We ran r2SCAN and r2SCAN+rVV10 on triclinic MgAl2TeSe3 (P1) and found that its n for E ∥ (θ = 78° from z, φ = −94° from x) is 2.297, its n for E ∥ (θ = 78° from z, φ = −2° from x) is 2.299 and its n for E ∥ (θ = 17° from z, φ = 131° from x) is 2.338.
We ran r²SCAN on Bi3SbS6 (Cmc21) and found that its n (E ∥ a) is 3.276, its refractive index nb (E ∥ b) is 3.420 and its refractive index nc (E ∥ c) is 3.620.
When monoclinic Bi6TiV2O16 (C2) is calculated with r²SCAN, the n for E ∥ (θ = 79° from z, φ = 180° from x) is 2.309, the refractive index nb (E ∥ b) is 2.309 and the n for E ∥ (θ = 11° from z, φ = 0° from x) is 2.379.
When rhombohedral zinc(II) selenide (R3m) is calculated with r²SCAN, the refractive index n⊥ for polarisation normal to c is 2.523 and the refractive index nc (E ∥ c) is 2.528. When ZnSe (F-43m) is measured, the refractive index is 2.4 (infrared). When ZnSe (zincblende, F-43m) is measured, the refractive index is 2.66 (wavelength within 546-633 nm).
We ran r²SCAN on monoclinic K3VO(CO3)(O2)2 (Cm) and found that its n for E ∥ (θ = 47° from z, φ = 180° from x) is 1.584, its refractive index nb (E ∥ b) is 1.594 and its n for E ∥ (θ = 43° from z, φ = 0° from x) is 1.612.
We ran r²SCAN on SrWN3 (P1) and found that its n for E ∥ (θ = 55° from z, φ = −96° from x) is 2.338, its n for E ∥ (θ = 49° from z, φ = 136° from x) is 2.785 and its n for E ∥ (θ = 60° from z, φ = 17° from x) is 2.909.